First-principles data

crystal	symmetry	functional	result	experiment
La3Ni13B2	P6/mmm	r²SCAN	G-modulus 68.3 GPa; Young's modulus 178 GPa; Poisson ratio (ν) 0.30; ρ_calc 8.36 g/cm3; bulk modulus (K) 151 GPa; Ranganathan–Ostoja-Starzewski anisotropy index 0.04	-
Ta5W4Rh	P4/mmm	r²SCAN	G-modulus 80.9 GPa; Young's modulus 220 GPa; Poisson ratio (ν) 0.36; ρ_calc 17.4 g/cm3; bulk modulus (K) 258 GPa; Ranganathan–Ostoja-Starzewski anisotropy index 0.22	-
HgZnGa3As3Se2	P1	r²SCAN+rVV10	G-modulus 34 GPa; Young's modulus 87 GPa	-
FeCl3	P312	r²SCAN+U+rVV10	G-modulus 11.2 GPa; Young's modulus 28.2 GPa; Poisson ratio (ν) 0.26; ρ_calc 2.91 g/cm3; bulk modulus (K) 17.6 GPa; Ranganathan–Ostoja-Starzewski anisotropy index 3.4	FeCl3 (R-3): density = 2.898 g/cm³ (298 K)
Pd2OF3	Pm	r²SCAN	G-modulus 27.1 GPa; Young's modulus 74.1 GPa; Poisson ratio (ν) 0.37; ρ_calc 6.14 g/cm3; bulk modulus (K) 90.4 GPa; Ranganathan–Ostoja-Starzewski anisotropy index 2.7	-
Sr2MgIn2	C2/m	r²SCAN	G-modulus 15.2 GPa; Young's modulus 39.4 GPa; Poisson ratio (ν) 0.29; ρ_calc 4.32 g/cm3; bulk modulus (K) 31.4 GPa; Ranganathan–Ostoja-Starzewski anisotropy index 1.1	-
Ge31ReTe8Se24	R3m	r²SCAN+rVV10	G-modulus 22 GPa; Young's modulus 55 GPa	-
BaMnO2Se	Cmcm	r²SCAN	G-modulus 26.5 GPa; Young's modulus 68.1 GPa; Poisson ratio (ν) 0.29; ρ_calc 4.87 g/cm3; bulk modulus (K) 43.8 GPa; Ranganathan–Ostoja-Starzewski anisotropy index 2.4	-
Ca2Ge3O8	C2/m	r²SCAN	G-modulus 64.0 GPa; Young's modulus 168 GPa; Poisson ratio (ν) 0.31; ρ_calc 4.68 g/cm3; bulk modulus (K) 146 GPa; Ranganathan–Ostoja-Starzewski anisotropy index 1.1	-
W6AlGe	Pm-3	r²SCAN	G-modulus 149 GPa; Young's modulus 379 GPa; Poisson ratio (ν) 0.27; ρ_calc 16.3 g/cm3; bulk modulus (K) 276 GPa; Ranganathan–Ostoja-Starzewski anisotropy index 0.30	-
Zr9C2N4	P-3c1	r²SCAN	G-modulus 100 GPa; Young's modulus 257 GPa	-
Sr2MnGaO5	Ima2	r²SCAN+U	G-modulus 62.0 GPa; Young's modulus 160 GPa; Poisson ratio (ν) 0.29; ρ_calc 5.25 g/cm3; bulk modulus (K) 126 GPa; Ranganathan–Ostoja-Starzewski anisotropy index 0.28	-
Mn2SnS6	C2/m	r²SCAN+rVV10	G-modulus 23.6 GPa; Young's modulus 58.6 GPa; Poisson ratio (ν) 0.24; ρ_calc 3.89 g/cm3; bulk modulus (K) 26.8 GPa; Ranganathan–Ostoja-Starzewski anisotropy index 6.5	-
La2Ir4AuSn3	P-4m2	r²SCAN	G-modulus 33.6 GPa; Young's modulus 93.2 GPa; Poisson ratio (ν) 0.39; ρ_calc 12.3 g/cm3; bulk modulus (K) 137 GPa; Ranganathan–Ostoja-Starzewski anisotropy index 0.10	-
TlV5S8	Cm	r²SCAN	G-modulus 40.7 GPa; Young's modulus 101 GPa; Poisson ratio (ν) 0.25; ρ_calc 4.63 g/cm3; bulk modulus (K) 65.2 GPa; Ranganathan–Ostoja-Starzewski anisotropy index 0.36	TlV5S8 (C2): density = 4.9 g/cm³ (measured density)
Ti5S8	Pm	r²SCAN+rVV10	G-modulus 30.7 GPa; Young's modulus 77.5 GPa; Poisson ratio (ν) 0.26; ρ_calc 3.51 g/cm3; bulk modulus (K) 49.8 GPa; Ranganathan–Ostoja-Starzewski anisotropy index 3.4	-
HfReSi	P-62m	r²SCAN	G-modulus 148 GPa; Young's modulus 366 GPa; Poisson ratio (ν) 0.24; ρ_calc 13.9 g/cm3; bulk modulus (K) 231 GPa; Ranganathan–Ostoja-Starzewski anisotropy index 0.14	-
Gd3CuO6	Amm2	r²SCAN+U	G-modulus 50 GPa; Young's modulus 133 GPa	-
PbPdSi(P2O7)2	P2_1/m	r²SCAN	G-modulus 47.8 GPa; Young's modulus 116 GPa; Poisson ratio (ν) 0.21; ρ_calc 4.56 g/cm3; bulk modulus (K) 61.2 GPa; Ranganathan–Ostoja-Starzewski anisotropy index 1.1	-
AlSiP3	Pnma	r²SCAN	G-modulus 68.3 GPa; Young's modulus 164 GPa; Poisson ratio (ν) 0.20; ρ_calc 2.76 g/cm3; bulk modulus (K) 90.8 GPa; Ranganathan–Ostoja-Starzewski anisotropy index 0.12	-
Sc3Pt4Al	P4/mmm	r²SCAN	G-modulus 47.4 GPa; Young's modulus 130 GPa; Poisson ratio (ν) 0.37; ρ_calc 11.6 g/cm3; bulk modulus (K) 160 GPa; Ranganathan–Ostoja-Starzewski anisotropy index 0.86	-
Sc3Mg3IrGe2	P-62m	r²SCAN	G-modulus 55.2 GPa; Young's modulus 137 GPa; Poisson ratio (ν) 0.24; ρ_calc 5.28 g/cm3; bulk modulus (K) 87.0 GPa; Ranganathan–Ostoja-Starzewski anisotropy index 0.26	-
L21 Fe2VSi	-	r²SCAN	G-modulus 131 GPa; Young's modulus 326 GPa; Poisson ratio (ν) 0.24; ρ_calc 7.10 g/cm3; bulk modulus (K) 209 GPa; Ranganathan–Ostoja-Starzewski anisotropy index 0.15	-
CsK2Au3Bi2	R-3m	r²SCAN+rVV10	G-modulus 11.7 GPa; Young's modulus 30.0 GPa; Poisson ratio (ν) 0.28; ρ_calc 7.94 g/cm3; bulk modulus (K) 22.5 GPa; Ranganathan–Ostoja-Starzewski anisotropy index 0.54	-